DFT results

DFT (r2SCAN) run on Pt1 Ti1 Zn1 [P6₃/mmc, hexagonal] (remark: metallic, and in good metals electrons carry most of the heat) finished: Pugh's ratio B/G = 2.98, longitudinal elastic wave velocity (vl) = 4.63 km s⁻¹, vt = 2.23 km s⁻¹, average speed of sound = 2.51 km s⁻¹, Debye temperature = 304 K, theoretical minimum κL = 0.84 W/mK
r2SCAN+rVV10 run on C₁₃H₁₇N₃O [Cc, monoclinic] finished: Pugh's ratio B/G = 2.10, longitudinal elastic wave velocity (vl) = 3.84 km s⁻¹, vt = 2.07 km s⁻¹, average speed of sound = 2.31 km s⁻¹, Debye temperature = 339 K, theoretical minimum κL = 1.1 W/mK
DFT (r2SCAN) run on Au1 Ni4 Tb1 [F-43m, cubic] (remark: metallic, and in good metals electrons carry most of the heat) finished: Pugh's ratio B/G = 2.29, longitudinal elastic wave velocity (vl) = 4.65 km s⁻¹, vt = 2.44 km s⁻¹, average speed of sound = 2.73 km s⁻¹, Debye temperature = 339 K, theoretical minimum κL = 0.92 W/mK
DFT (r2SCAN) run on Eu1 Lu2 O4 [Pnma, orthorhombic] finished: Pugh's ratio B/G = 1.78, longitudinal elastic wave velocity (vl) = 4.92 km s⁻¹, vt = 2.79 km s⁻¹, average speed of sound = 3.10 km s⁻¹, Debye temperature = 385 K, theoretical minimum κL = 1.0 W/mK
DFT (r2SCAN) run on Ca3 Ni1 Si3 [C2/m, monoclinic] (remark: metallic, and in good metals electrons carry most of the heat) finished: Pugh's ratio B/G = 1.86, longitudinal elastic wave velocity (vl) = 5.62 km s⁻¹, vt = 3.14 km s⁻¹, average speed of sound = 3.50 km s⁻¹, Debye temperature = 378 K, theoretical minimum κL = 0.87 W/mK
DFT (r2SCAN) run on As1 B1 O5 Pb1 [P3₁, trigonal] finished: Pugh's ratio B/G = 2.13, longitudinal elastic wave velocity (vl) = 4.95 km s⁻¹, vt = 2.66 km s⁻¹, average speed of sound = 2.97 km s⁻¹, Debye temperature = 378 K, theoretical minimum κL = 1.0 W/mK
DFT (r2SCAN) run on As2 Ni3 [Ibam, orthorhombic] (remark: metallic, and in good metals electrons carry most of the heat) finished: Pugh's ratio B/G = 2.51, longitudinal elastic wave velocity (vl) = 5.23 km s⁻¹, vt = 2.67 km s⁻¹, average speed of sound = 2.99 km s⁻¹, Debye temperature = 376 K, theoretical minimum κL = 1.1 W/mK
DFT (r2SCAN) run on Au1 Ni1 Pd6 [P4/mmm, tetragonal] (remark: metallic, and in good metals electrons carry most of the heat) finished: Pugh's ratio B/G = 3.57, longitudinal elastic wave velocity (vl) = 4.43 km s⁻¹, vt = 2.00 km s⁻¹, average speed of sound = 2.26 km s⁻¹, Debye temperature = 273 K, theoretical minimum κL = 0.78 W/mK
r2SCAN+rVV10 run on CuAsF5 [C2/c] finished: Pugh's ratio B/G = 1.99, longitudinal elastic wave velocity (vl) = 3.37 km s⁻¹, vt = 1.85 km s⁻¹, average speed of sound = 2.06 km s⁻¹, Debye temperature = 260 K, theoretical minimum κL = 0.71 W/mK
DFT (r2SCAN) run on BaMnS3 [Pnma] finished: Pugh's ratio B/G = 2.43, longitudinal elastic wave velocity (vl) = 4.05 km s⁻¹, vt = 2.09 km s⁻¹, average speed of sound = 2.34 km s⁻¹, Debye temperature = 246 K, theoretical minimum κL = 0.57 W/mK
r2SCAN+U run on Fe4 Ni1 O8 Zn1 [R3m, rhombohedral] finished: Pugh's ratio B/G = 2.56, longitudinal elastic wave velocity (vl) = 7.38 km s⁻¹, vt = 3.74 km s⁻¹, average speed of sound = 4.19 km s⁻¹, Debye temperature = 568 K, theoretical minimum κL = 1.7 W/mK
DFT (r2SCAN) run on Al6 Mo1 O16 Sr4 [I-4m2, tetragonal] finished: Pugh's ratio B/G = 2.15, longitudinal elastic wave velocity (vl) = 6.71 km s⁻¹, vt = 3.59 km s⁻¹, average speed of sound = 4.01 km s⁻¹, Debye temperature = 476 K, theoretical minimum κL = 1.2 W/mK
DFT (r2SCAN) run on Co3 Mg1 Sc4 [P4/mmm, tetragonal] (remark: metallic, and in good metals electrons carry most of the heat) finished: Pugh's ratio B/G = 1.44, longitudinal elastic wave velocity (vl) = 5.73 km s⁻¹, vt = 3.44 km s⁻¹, average speed of sound = 3.81 km s⁻¹, Debye temperature = 435 K, theoretical minimum κL = 1.0 W/mK
DFT (r2SCAN) run on Ag1 Ba1 Ga2 Si1 [Imm2, orthorhombic] (remark: metallic, and in good metals electrons carry most of the heat) finished: Pugh's ratio B/G = 1.71, longitudinal elastic wave velocity (vl) = 4.16 km s⁻¹, vt = 2.39 km s⁻¹, average speed of sound = 2.65 km s⁻¹, Debye temperature = 281 K, theoretical minimum κL = 0.63 W/mK
DFT (r2SCAN) run on NbIr3Al2 [P4/mmm] (remark: metallic, and in good metals electrons carry most of the heat) finished: Pugh's ratio B/G = 1.80, longitudinal elastic wave velocity (vl) = 5.70 km s⁻¹, vt = 3.22 km s⁻¹, average speed of sound = 3.58 km s⁻¹, Debye temperature = 440 K, theoretical minimum κL = 1.2 W/mK
r2SCAN+rVV10 run on Ba8 H2 O1 Sb4 [I4/mmm, tetragonal] finished: Pugh's ratio B/G = 1.62, longitudinal elastic wave velocity (vl) = 3.56 km s⁻¹, vt = 2.07 km s⁻¹, average speed of sound = 2.30 km s⁻¹, Debye temperature = 212 K, theoretical minimum κL = 0.41 W/mK
DFT (r2SCAN) run on CaZr2Zn3 [P4/mmm] (remark: metallic, and in good metals electrons carry most of the heat) finished: Pugh's ratio B/G = 1.88, longitudinal elastic wave velocity (vl) = 4.80 km s⁻¹, vt = 2.68 km s⁻¹, average speed of sound = 2.98 km s⁻¹, Debye temperature = 327 K, theoretical minimum κL = 0.77 W/mK
DFT (r2SCAN) run on Fe1 In1 Pd6 [P4/mmm, tetragonal] (remark: metallic, and in good metals electrons carry most of the heat) finished: Pugh's ratio B/G = 3.29, longitudinal elastic wave velocity (vl) = 4.66 km s⁻¹, vt = 2.17 km s⁻¹, average speed of sound = 2.44 km s⁻¹, Debye temperature = 294 K, theoretical minimum κL = 0.82 W/mK
DFT (r2SCAN) run on AgPd2O4 [Fd-3m] (remark: metallic, and in good metals electrons carry most of the heat) finished: Pugh's ratio B/G = 11.1, longitudinal elastic wave velocity (vl) = 4.84 km s⁻¹, vt = 1.37 km s⁻¹, average speed of sound = 1.57 km s⁻¹, Debye temperature = 200 K, theoretical minimum κL = 0.78 W/mK
DFT (r2SCAN) run on CsNa₃P₄O₁₂·4H₂O [Imm2, orthorhombic] finished: Pugh's ratio B/G = 1.65, longitudinal elastic wave velocity (vl) = 4.66 km s⁻¹, vt = 2.69 km s⁻¹, average speed of sound = 2.99 km s⁻¹, Debye temperature = 388 K, theoretical minimum κL = 1.1 W/mK
DFT (r2SCAN) run on Mg2 Sn2 Y1 [P4/mmm, tetragonal] (remark: metallic, and in good metals electrons carry most of the heat) finished: Pugh's ratio B/G = 3.24, longitudinal elastic wave velocity (vl) = 4.01 km s⁻¹, vt = 1.88 km s⁻¹, average speed of sound = 2.11 km s⁻¹, Debye temperature = 214 K, theoretical minimum κL = 0.50 W/mK
DFT (r2SCAN) run on ordered Mn₃Ge₀.₅Si₀.₅ [Amm2, orthorhombic] (remark: metallic, and in good metals electrons carry most of the heat) finished: Pugh's ratio B/G = 1.40, longitudinal elastic wave velocity (vl) = 5.28 km s⁻¹, vt = 3.20 km s⁻¹, average speed of sound = 3.53 km s⁻¹, Debye temperature = 446 K, theoretical minimum κL = 1.2 W/mK
DFT (r2SCAN) run on La3O3S [R-3] finished: Pugh's ratio B/G = 1.99, longitudinal elastic wave velocity (vl) = 5.18 km s⁻¹, vt = 2.84 km s⁻¹, average speed of sound = 3.17 km s⁻¹, Debye temperature = 342 K, theoretical minimum κL = 0.79 W/mK
r2SCAN+rVV10 run on KMnSb [P4/nmm] finished: Pugh's ratio B/G = 1.65, longitudinal elastic wave velocity (vl) = 3.52 km s⁻¹, vt = 2.04 km s⁻¹, average speed of sound = 2.26 km s⁻¹, Debye temperature = 219 K, theoretical minimum κL = 0.45 W/mK
DFT (r2SCAN) run on Ba1 O3 Ti1 [P-3m1, trigonal] finished: Pugh's ratio B/G = 1.89, longitudinal elastic wave velocity (vl) = 6.59 km s⁻¹, vt = 3.67 km s⁻¹, average speed of sound = 4.09 km s⁻¹, Debye temperature = 514 K, theoretical minimum κL = 1.4 W/mK; vs lab value: Ba1 O3 Ti1 (P4mm): longitudinal speed of sound = 5.5 km/s, transverse speed of sound = 3160 m/s (298 K, poled ceramic, constant D (piezoelectrically stiffened))
DFT (r2SCAN) run on Li7 Sn3 [P2₁/m, monoclinic] (remark: metallic, and in good metals electrons carry most of the heat) finished: Pugh's ratio B/G = 1.25, longitudinal elastic wave velocity (vl) = 4.23 km s⁻¹, vt = 2.64 km s⁻¹, average speed of sound = 2.90 km s⁻¹, Debye temperature = 329 K, theoretical minimum κL = 0.76 W/mK
DFT (r2SCAN) run on Al3 Pd2 Yb1 [P6/mmm, hexagonal] (remark: metallic, and in good metals electrons carry most of the heat) finished: Pugh's ratio B/G = 1.97, longitudinal elastic wave velocity (vl) = 5.07 km s⁻¹, vt = 2.79 km s⁻¹, average speed of sound = 3.11 km s⁻¹, Debye temperature = 356 K, theoretical minimum κL = 0.88 W/mK
r2SCAN+rVV10 run on AgMgIn2Te4 [Fmm2] (remark: metallic, and in good metals electrons carry most of the heat) finished: Pugh's ratio B/G = 2.80, longitudinal elastic wave velocity (vl) = 3.02 km s⁻¹, vt = 1.49 km s⁻¹, average speed of sound = 1.67 km s⁻¹, Debye temperature = 153 K, theoretical minimum κL = 0.32 W/mK
r2SCAN+rVV10 run on Ga1 Ge1 Se3 [P-31m, trigonal] finished: Pugh's ratio B/G = 2.04, longitudinal elastic wave velocity (vl) = 3.33 km s⁻¹, vt = 1.81 km s⁻¹, average speed of sound = 2.02 km s⁻¹, Debye temperature = 209 K, theoretical minimum κL = 0.47 W/mK
DFT (r2SCAN) run on Mn2 Np1 [Fd-3m, cubic] (remark: metallic, and in good metals electrons carry most of the heat) finished: Pugh's ratio B/G = 1.60, longitudinal elastic wave velocity (vl) = 3.31 km s⁻¹, vt = 1.93 km s⁻¹, average speed of sound = 2.14 km s⁻¹, Debye temperature = 247 K, theoretical minimum κL = 0.60 W/mK
r2SCAN+rVV10 run on C4H14Br2N2 [P21/c] finished: Pugh's ratio B/G = 2.81, longitudinal elastic wave velocity (vl) = 3.52 km s⁻¹, vt = 1.73 km s⁻¹, average speed of sound = 1.94 km s⁻¹, Debye temperature = 270 K, theoretical minimum κL = 0.84 W/mK
DFT (r2SCAN) run on ordered Sc₂SbTe₀.₅Se₀.₅ [P2/m, monoclinic] (remark: metallic, and in good metals electrons carry most of the heat) finished: Pugh's ratio B/G = 1.64, longitudinal elastic wave velocity (vl) = 4.89 km s⁻¹, vt = 2.83 km s⁻¹, average speed of sound = 3.14 km s⁻¹, Debye temperature = 324 K, theoretical minimum κL = 0.70 W/mK